Calculated properties

Crystal	Symmetry	Functional	Remark	Net magnetic moment [μB per formula unit]
CsSrI3	Cmcm	vdW-DF3-opt2	-	0.00
YGa3N4	Pmn2_1, #31	r2SCAN	-	0.00
MoNiSi	F-43m, #216	r2SCAN	another spin order may be lower	1.90
Ba2BiCoO5	Pbcm	r²SCAN+U	-	0.00
LiYPdSb	F-43m, #216	r2SCAN	-	0.00
CaAs	P-62m, #189	r²SCAN+rVV10	-	0.00
Pd4Se	P-421c	r2SCAN	-	0.00
VAl2F4	I4/mmm, #139	LDA+SOC	another spin order may be lower	2.25
CaPbBi2O8	P2	r2SCAN	-	0.00
delta-Lu6UO12	-	HSE06	-	0.00
matlockite-type SrBrF	P4/nmm	HSE06+D3	-	0.00
infinite-layer CaFeO2	P4/mmm, #123	r2SCAN	other calculations of this phase find no net moment	3.58